DFT results

At the HSE06+D3(BJ) level, SO2 (space group C2/c) (remark: doubtful: it relaxed to a cell whose proportions differ from the given one's by over 8%) shows a lowest zone-center optical phonon frequency (negative if imaginary) of -189.5 1/cm.